Simulation summary

r²SCAN+SOC gives electrons in Cs2CeCl6 [P-3m1] (remark: The undoped crystal's own electrons and holes change the coefficient by 10 μV/K or more up to 10¹⁹ per cm³ at 900 K, and the second set's often at heavier doping and lower temperature too. Those values, of which some even have their sign reversed, hang on the gap, and on giving electrons and holes the same relaxation time. r2SCAN usually makes a gap too narrow. HSE06 gives these bands a gap of 3.09 eV; The electrons are so heavy that they may hop rather than move in bands, which the calculation assumes) a thermoelectric power at room temperature and a carrier density of 1e+18 cm⁻³ of -774 μV K⁻¹.

r²SCAN+SOC gives hole transport in SrCaHf2O6 [Imm2] a thermoelectric power at room temperature and a carrier density of 1e+18 cm⁻³ of 608 μV K⁻¹, a thermoelectric power at room temperature and a carrier density of 1e+19 cm⁻³ of 414 μV K⁻¹, a thermoelectric power at room temperature and a carrier density of 1e+20 cm⁻³ of 253 μV K⁻¹ and a thermoelectric power at room temperature and a carrier density of 1e+21 cm⁻³ of 139 μV K⁻¹.

HSE06+SOC predicts that hole transport in CsBF4 [Pnma] (remark: The holes are so heavy that they may hop rather than move in bands, which the calculation assumes) has a thermoelectric power at room temperature and a carrier density of 1e+18 cm⁻³ of 810 μV K⁻¹, a thermoelectric power at room temperature and a carrier density of 1e+19 cm⁻³ of 611 μV K⁻¹, a thermoelectric power at room temperature and a carrier density of 1e+20 cm⁻³ of 413 μV K⁻¹ and a thermoelectric power at room temperature and a carrier density of 1e+21 cm⁻³ of 217 μV K⁻¹.

HSE06+SOC predicts that electrons in LiYW2O8 [P2/c] (remark: The electrons are so heavy that they may hop rather than move in bands, which the calculation assumes) has a thermoelectric power at room temperature and a carrier density of 1e+18 cm⁻³ of -701 μV K⁻¹, a thermoelectric power at room temperature and a carrier density of 1e+19 cm⁻³ of -503 μV K⁻¹, a thermoelectric power at room temperature and a carrier density of 1e+20 cm⁻³ of -308 μV K⁻¹ and a thermoelectric power at room temperature and a carrier density of 1e+21 cm⁻³ of -135 μV K⁻¹.